{"compound": "HgP2", "space_group": "P43212, no. 96", "method": "r²SCAN", "elastic shear modulus [GPa]": 33.1, "elastic modulus [GPa]": 84.7, "ν": 0.28, "calculated density [g/cm³]": 6.31, "bulk modulus B [GPa]": 64.0, "universal anisotropy": 0.26}